Simulation summary

GeBr2 in P63mc was studied in rev-vdW-DF2, where its unit cell volume equals 176.5 Å³ and its number of formula units Z equals 2.
NaV2O5 in C2/m was studied in r2SCAN, where its unit cell volume (Z = 4) equals 410.6 Å³ and its volume per atom equals 12.83 Å³.
Within r2SCAN+U, SrCa7V6O14 in R-3 is found to have a unit cell volume (hexagonal axes) of 1021 Å³, a number of formula units Z of 3 and a volume per atom of 12.16 Å³.
TaAs in I41md was studied in optB88-vdW, where its unit cell volume (Z = 4) equals 142.4 Å³.
Cd2InMo3Se8 in R-3m was studied in r2SCAN, where its unit cell volume (hexagonal axes) equals 1048 Å³, its number of atoms in the cell equals 42 and its volume per atom equals 24.95 Å³.
La4RuCu2Au in Pmm2 was studied in HSE06, where its unit cell volume equals 207.4 Å³ and its number of formula units Z equals 1.
AgSrAs in P4_2/mmc was studied in PBEsol, where its unit cell volume (6 atoms) equals 185.2 Å³.
Within HSE06, Zn2In2O5 in R3m is found to have a unit cell volume (hexagonal axes) of 348.6 Å³, a number of atoms in the cell of 27 and a volume per atom of 12.91 Å³.
MgSnP2 in P3m1 was studied in revPBE, where its unit cell volume (Z = 1) equals 106.7 Å³.
MoCu6Al in P4/mmm was studied in PBEsol, where its unit cell volume equals 98.90 Å³ and its number of formula units Z equals 1.
holmium oxide chloride in P4/nmm was studied in r2SCAN+D4, where its unit cell volume equals 98.04 Å³ and its number of formula units Z equals 2.
Within PET-MAD-S 1.6 (machine-learned potential), Ag2GaSn in P-6m2 is found to have a unit cell volume of 78.65 Å³ and a number of atoms in the cell of 4.
Within r2SCAN, CsYSSe in R3m is found to have a unit cell volume (hexagonal axes, 12 atoms) of 371.1 Å³ and a volume per atom of 30.93 Å³.
Within vdW-DF-cx, Ti2AlN MAX phase is found to have a unit cell volume (Z = 2) of 103.6 Å³.
Within PBE, AgGaO2 in P3m1 is found to have a unit cell volume (Z = 1) of 56.48 Å³ and a volume per atom of 14.12 Å³.
Ca6RhPt in Amm2 was studied in r2SCAN+rVV10, where its unit cell volume (Z = 2) equals 477.6 Å³.
Within r2SCAN+U, iron(II) diphosphate in P2_1/c is found to have a unit cell volume of 497.6 Å³, a number of atoms in the cell of 44 and a volume per atom of 11.31 Å³.
Cs3Al4Rh2F21 in Cmcm was studied in r2SCAN+rVV10, where its unit cell volume (120 atoms) equals 1745 Å³.
La2Au4ZnSi3 in P-4m2 was studied in r2SCAN, where its unit cell volume equals 197.9 Å³, its number of formula units Z equals 1 and its volume per atom equals 19.79 Å³.
Ag2MgSn3Se2S6 in R-3m was studied in r2SCAN, where its unit cell volume (hexagonal axes, Z = 3) equals 961.4 Å³.
Within PBEsol+D3, luzonite-type InGa3P4 in P-43m is found to have a unit cell volume (8 atoms) of 171.0 Å³ and a volume per atom of 21.38 Å³.
Within PBEsol, In3GaSe4 in I422 is found to have a unit cell volume of 405.1 Å³ and a number of formula units Z of 2.
Within HSE06, Ge5SSe2Te2 in R3m is found to have a unit cell volume (hexagonal axes, 30 atoms) of 733.4 Å³.
Ni4CuAl5 in P4/m was studied in SevenNet-0 (machine-learned potential), where its unit cell volume (Z = 1) equals 123.0 Å³.